DFT results

Crystal, Space group, Theory, Remark, Result
CuIn2Pd4Sr, "R-3m, no. 166", r2SCAN, -, energy above hull 75 meV/atom; cohesive energy 3.88 eV/atom; states at Fermi level 0.45 per eV per atom; unenhanced Sommerfeld coefficient 8.56 mJ/(mol K²); density 8.62 g/cm³
Ag2Pd, "I4/mmm, no. 139", r2SCAN, -, energy above hull 12 meV/atom; cohesive energy 3.34 eV/atom; states at Fermi level 0.35 per eV per atom; unenhanced Sommerfeld coefficient 2.46 mJ/(mol K²); density 10.88 g/cm³
Au2MgSr6, "Immm, no. 71", r2SCAN, -, energy above hull 25 meV/atom; cohesive energy 2.54 eV/atom; states at Fermi level 0.77 per eV per atom; unenhanced Sommerfeld coefficient 16.38 mJ/(mol K²); density 4.53 g/cm³; formation energy with spin-orbit coupling -0.397 eV/atom
CuRh2Si3Y2, "Amm2, no. 38", r2SCAN, -, energy above hull 0.0 meV/atom; cohesive energy 5.65 eV/atom; states at Fermi level 0.37 per eV per atom; unenhanced Sommerfeld coefficient 7.04 mJ/(mol K²); density 6.44 g/cm³
Au2BiSr2, "Cmmm, no. 65", r2SCAN+rVV10, -, energy above hull 11 meV/atom; cohesive energy 3.68 eV/atom; states at Fermi level 0.27 per eV per atom; unenhanced Sommerfeld coefficient 3.20 mJ/(mol K²); density 9.27 g/cm³; formation energy with spin-orbit coupling -0.856 eV/atom
AlMo4Ti, "C2/m, no. 12", r2SCAN, -, energy above hull 89 meV/atom; cohesive energy 5.28 eV/atom; states at Fermi level 0.77 per eV per atom; unenhanced Sommerfeld coefficient 10.92 mJ/(mol K²); density 8.14 g/cm³
AuMg4Y, "P-62m, no. 189", r2SCAN, -, energy above hull 17 meV/atom; cohesive energy 2.76 eV/atom; states at Fermi level 0.60 per eV per atom; unenhanced Sommerfeld coefficient 8.46 mJ/(mol K²); density 4.74 g/cm³; formation energy with spin-orbit coupling -0.372 eV/atom
Ag4Co2F9, "C2/c, no. 15", r2SCAN+U, -, energy above hull 56 meV/atom; states at Fermi level 0.41 per eV per atom; unenhanced Sommerfeld coefficient 14.5 mJ/(mol K²); density 5.64 g/cm³
MnRu2V, "P4/mmm, no. 123", r2SCAN, -, energy above hull 8 meV/atom; cohesive energy 5.40 eV/atom; states at Fermi level 0.49 per eV per atom; unenhanced Sommerfeld coefficient 4.60 mJ/(mol K²); density 9.56 g/cm³
BGeIr3, "P21/m, no. 11", r2SCAN, -, energy above hull 99 meV/atom; cohesive energy 6.44 eV/atom; states at Fermi level 0.35 per eV per atom; unenhanced Sommerfeld coefficient 4.10 mJ/(mol K²); density 16.77 g/cm³; formation energy with spin-orbit coupling -0.135 eV/atom
CuNiYZn, "R3m, no. 160", r2SCAN, -, energy above hull 50 meV/atom; cohesive energy 3.84 eV/atom; states at Fermi level 0.56 per eV per atom; unenhanced Sommerfeld coefficient 5.32 mJ/(mol K²); density 6.81 g/cm³
HgInPuSb, "Pmmm, no. 47", r2SCAN+rVV10, -, energy above hull 0.0 meV/atom; cohesive energy 2.99 eV/atom; states at Fermi level 0.68 per eV per atom; unenhanced Sommerfeld coefficient 6.36 mJ/(mol K²); density 11.39 g/cm³; formation energy with spin-orbit coupling -0.505 eV/atom
Hf2MgZr, "P4mm, no. 99", r2SCAN, -, energy above hull 40 meV/atom; cohesive energy 5.01 eV/atom; states at Fermi level 0.95 per eV per atom; unenhanced Sommerfeld coefficient 9.00 mJ/(mol K²); density 8.67 g/cm³; formation energy with spin-orbit coupling 0.024 eV/atom
Ca4Mg3Zn2, "C2/m, no. 12", r2SCAN, -, energy above hull 58 meV/atom; cohesive energy 1.94 eV/atom; states at Fermi level 0.66 per eV per atom; unenhanced Sommerfeld coefficient 14.04 mJ/(mol K²); density 2.35 g/cm³
Fe6Pd5Pt, Immm, r2SCAN, -, energy above hull 13 meV/atom; cohesive energy 4.67 eV/atom; states at Fermi level 0.61 per eV per atom; unenhanced Sommerfeld coefficient 17.2 mJ/(mol K²); density 10.71 g/cm³; formation energy with spin-orbit coupling -0.155 eV/atom
TbPdSb, P63/mmc, r2SCAN, 4f levels left out, energy above hull 118 meV/atom; states at Fermi level 0.30 per eV per atom; unenhanced Sommerfeld coefficient 2.10 mJ/(mol K²); density 9.37 g/cm³; formation energy with spin-orbit coupling -1.140 eV/atom
Bi2SbTe3, "P-3m1, no. 164", r2SCAN+rVV10, -, energy above hull 7 meV/atom; cohesive energy 2.78 eV/atom; states at Fermi level 0.016 per eV per atom; unenhanced Sommerfeld coefficient 0.24 mJ/(mol K²); density 7.47 g/cm³; formation energy with spin-orbit coupling -0.158 eV/atom
La2Pd3Al5, Ibam, r2SCAN, -, energy above hull 21 meV/atom; cohesive energy 4.63 eV/atom; states at Fermi level 0.50 per eV per atom; unenhanced Sommerfeld coefficient 11.8 mJ/(mol K²); density 6.12 g/cm³
Mn2NbZr, "P4/mmm, no. 123", r2SCAN, -, energy above hull 131 meV/atom; cohesive energy 4.64 eV/atom; states at Fermi level 0.49 per eV per atom; unenhanced Sommerfeld coefficient 4.64 mJ/(mol K²); density 7.03 g/cm³
MnSiZr, "Pnma, no. 62", r2SCAN, -, energy above hull 0.0 meV/atom; cohesive energy 5.30 eV/atom; states at Fermi level 0.24 per eV per atom; unenhanced Sommerfeld coefficient 1.74 mJ/(mol K²); density 5.94 g/cm³
LaMn2GeP, I4mm, r2SCAN, -, energy above hull 36 meV/atom; cohesive energy 4.35 eV/atom; states at Fermi level 0.39 per eV per atom; unenhanced Sommerfeld coefficient 4.65 mJ/(mol K²); density 6.25 g/cm³
Mo4Ta3, "R-3m, no. 166", r2SCAN, -, energy above hull 0.0 meV/atom; cohesive energy 6.83 eV/atom; states at Fermi level 0.44 per eV per atom; unenhanced Sommerfeld coefficient 7.21 mJ/(mol K²); density 13.32 g/cm³; formation energy with spin-orbit coupling -0.207 eV/atom
AlBaPd, "P213, no. 198", r2SCAN, -, energy above hull 2 meV/atom; cohesive energy 3.89 eV/atom; states at Fermi level 0.64 per eV per atom; unenhanced Sommerfeld coefficient 4.56 mJ/(mol K²); density 5.40 g/cm³
GaLaPtSi, "Cmcm, no. 63", r2SCAN, -, energy above hull 0.0 meV/atom; cohesive energy 5.35 eV/atom; states at Fermi level 0.41 per eV per atom; unenhanced Sommerfeld coefficient 3.88 mJ/(mol K²); density 8.73 g/cm³; formation energy with spin-orbit coupling -1.068 eV/atom